Formula; Symmetry; Theory; Remark; Result
C30H22N8O2; #2; r2SCAN+rVV10; -; "unit cell volume 587.8 Å³; number of atoms in the cell 62"
AlInSSe2; #9; DFT-PBEsol; -; "unit cell volume 517.7 Å³; number of atoms in the cell 20; volume per atom 25.89 Å³"
YbCu2O2; #141; DFT (r2SCAN); -; "unit cell volume 259.2 Å³; number of formula units Z 4"
Ta5Nb3Se4; #107; r2SCAN+D3(BJ); -; "conventional cell volume 447.9 Å³; number of formula units Z 2"
SrAuSi2P3; #11; SevenNet-0 (machine-learned potential); -; unit cell volume (14 atoms) 322.3 Å³
TaNiP; #62; r2SCAN+rVV10; -; "volume of the conventional unit cell (12 atoms) 151.8 Å³; volume per atom 12.65 Å³"
WSSe; #6; PBE+D3(BJ); -; "unit cell volume 223.7 Å³; number of formula units Z 4"
LuIr3; #221; DFT-PBE; -; "cell volume V 64.88 Å³; number of atoms in the cell 4"
MoCoGe; Pnma; N12; -; conventional cell volume (12 atoms) 156.9 Å³
Al2AsP; P-4m2; DFT-PBEsol; -; "unit-cell volume 86.49 Å³; number of formula units Z 1"
Co3MnF12; #2; r2SCAN+U; -; "volume of the unit cell 192.8 Å³; number of formula units Z 1"
LaMg2Zn2Ga2; #166; DFT (r2SCAN); -; "unit cell volume (hexagonal axes) 429.9 Å³; number of atoms in the cell 21"
CsPbI3; #140; DFT-PBEsol; -; "volume of the conventional unit cell 941.1 Å³; number of formula units Z 4"
Ca2ZrTiO6; Amm2; SevenNet-l3i5 (machine-learned potential); doubtful: it relaxed to a cell whose proportions differ from the given one's by over 8%; unit-cell volume (20 atoms) 284.4 Å³
HfZrF8; C222; PBE+D3(BJ); -; "volume of the unit cell 251.8 Å³; number of atoms in the cell 20"
TiFe4In; F-43m; MS-B86bl; doubtful; "unit-cell volume (Z = 4) 321.8 Å³; volume per atom 13.41 Å³"